Computed values

Formula	Space group	System	Functional	Remark	Result
Sr₂Zn₃Ga₄Al	P4̄m2	-	r²SCAN	-	resistivity × MFP, worst axis 25.6 ×10⁻¹⁶ Ω m²
4H-SiC	-	Si monovacancy complexed with Ge incorporated on the Si sublattice (VSi–GeSi)	HSE06	Ge_Si–v_Si can rearrange into a lower defect; v_Si can rearrange into a lower defect	binding energy E_b (Ge_Si[0] + V_Si[1−] ⇌ (Ge_Si-V_Si)[1−], positive if bound) -0.05 eV; binding energy E_b (Ge_Si[0] + V_Si[2−] ⇌ (Ge_Si-V_Si)[2−], positive if bound) -0.03 eV; binding energy E_b (Ge_Si[0] + V_Si[3−] ⇌ (Ge_Si-V_Si)[3−], positive if bound) -0.07 eV
CsF	-	Cs migration by the vacancy mechanism, rock-salt, charge -1	CCSD(T) embedded in RPA+	-	energy barrier of the shortest elementary jump (4.25 Å) 0.72 eV
MoTe2	C2/m	-	r2SCAN+rVV10	-	resistivity × MFP, worst axis 238 ×10⁻¹⁶ Ω m²
ZrPd₆In	P4/mmm	-	PET-OMat-S (machine-learned potential)	-	lowest zone-centre optic mode frequency (negative when imaginary) 93.29 cm^-1
SiSe₂	P2₁/c	As incorporated on the Se sublattice (AsSe), 4e (0.42, 0.17, 0.4)	r2SCAN+rVV10 with HSE06 band edges	-	E_ZPL (hole capture, initial charge -1) 1.54 eV; relaxation energy for hole capture in charge state -1 0.32 eV; mean energy of the phonons coupled to hole capture by a centre of charge -1 43 meV; classical hole capture barrier (q = -1) 1.16 eV; vertical emission energy for radiative hole capture by the -1 state 1.22 eV; emission bandwidth at 300 K for hole capture by a center of charge -1 0.34 eV
MgCrAs₂O₇	P2₁/c	-	r2SCAN+U	-	per-atom electron population of the occupied O(2p) states 4.9; normalized first moment of the occupied O 2p projected density of states about the VBM -4.93 eV
Ca₂(OH)₂BrCl	P3m1	-	r2SCAN shifted to the HSE06 gap	-	direct absorption onset at α = 1 μm⁻¹ 5.91 eV; calculated offset of the absorption onset above the band gap 0.11 eV; direct absorption onset at α = 10 μm⁻¹ 6.96 eV; absorption coefficient at 589 nm from direct transitions 0.00 per μm; ideal PCE at 0.5 μm absorber thickness (direct transitions only) 0.0 %